Computed values

When La2Cu7In3 (P2/m) is calculated with DFT (r2SCAN), the ρ × λ (worst axis) is 18.4 ×10⁻¹⁶ Ω m².
When Yb₃Ge₈ (No. 2) is calculated with DFT (r2SCAN), the ρ × λ (worst axis) is 40.9 ×10⁻¹⁶ Ω m².
When Ti₂Cr₄Zn₃C₃ (No. 15) is calculated with DFT (r2SCAN), the ρ × λ (worst axis) is 72.6 ×10⁻¹⁶ Ω m².
When La₂HfFe₉ (No. 166) is calculated with DFT (r2SCAN), the ρ × λ (worst axis) is 21.6 ×10⁻¹⁶ Ω m² and the degree of transport spin polarisation is 9 %.
When Pd₄S (No. 114) is calculated with DFT (r2SCAN), the ρ × λ (worst axis) is 34.1 ×10⁻¹⁶ Ω m².
We ran DFT (r2SCAN) on Hf₅AlSn₂ (No. 140) and found that its ρ × λ (worst axis) is 32.6 ×10⁻¹⁶ Ω m².
We ran DFT (r2SCAN) on CuCoIrS₄ (No. 74) and found that its ρ × λ (worst axis) is 45.8 ×10⁻¹⁶ Ω m².
We ran DFT (r2SCAN) on Ag6SF5 (C2/m) and found that its ρ × λ (worst axis) is 93.1 ×10⁻¹⁶ Ω m².
When Y₂Cu₃Ga₅ (No. 115) is calculated with DFT (r2SCAN), the ρ × λ (worst axis) is 14.6 ×10⁻¹⁶ Ω m².
We ran DFT (r2SCAN) on Ag₅Au₅Al₂ (No. 12) and found that its ρ × λ (worst axis) is 13.4 ×10⁻¹⁶ Ω m².
We ran DFT (r2SCAN) on Sr₂Ni₃Al₉ (No. 15) and found that its ρ × λ (worst axis) is 64.9 ×10⁻¹⁶ Ω m².
When Cs₂Sn₂Sb₂Te (No. 12) is calculated with r2SCAN+rVV10, the ρ × λ (worst axis) is 352 ×10⁻¹⁶ Ω m².
When Sr₃AlV₂O₉ (No. 164) is calculated with r2SCAN+U, the ρ × λ (worst axis) is 90.3 ×10⁻¹⁶ Ω m² and the degree of transport spin polarisation is 100 %.
We ran DFT (r2SCAN) on HfZrCu₄Al₂ (No. 187) and found that its ρ × λ (worst axis) is 20.2 ×10⁻¹⁶ Ω m².
We ran DFT (r2SCAN) on FeNi₂ZnC (No. 123) and found that its ρ × λ (worst axis) is 29.5 ×10⁻¹⁶ Ω m².
When PaFe₂B₆ (No. 71) is calculated with DFT (r2SCAN), the ρ × λ (worst axis) is 20.5 ×10⁻¹⁶ Ω m² and the degree of transport spin polarisation is -19 %.
We ran DFT (r2SCAN) on HfMnB4 (P6/mmm) and found that its ρ × λ (worst axis) is 51.5 ×10⁻¹⁶ Ω m².
When Sr₂In₃Al (No. 156) is calculated with DFT (r2SCAN), the ρ × λ (worst axis) is 209 ×10⁻¹⁶ Ω m².
When AuSnTe (No. 29) is calculated with r2SCAN+rVV10, the ρ × λ (worst axis) is 24.1 ×10⁻¹⁶ Ω m².
When PdAg₂Zn₅ (No. 139) is calculated with DFT (r2SCAN), the ρ × λ (worst axis) is 10.5 ×10⁻¹⁶ Ω m².
We ran DFT (r2SCAN) on Mg₂Ag₁₂Ga₇ (No. 147) and found that its ρ × λ (worst axis) is 15.1 ×10⁻¹⁶ Ω m².
When MgZr2 (Cmcm) is calculated with DFT (r2SCAN), the ρ × λ (worst axis) is 47.6 ×10⁻¹⁶ Ω m².
We ran DFT (r2SCAN) on Ti₆Ni₅Ir (No. 12) and found that its ρ × λ (worst axis) is 35.5 ×10⁻¹⁶ Ω m².
When MgIrPdGa (Pmmm) is calculated with DFT (r2SCAN), the ρ × λ (worst axis) is 19.5 ×10⁻¹⁶ Ω m².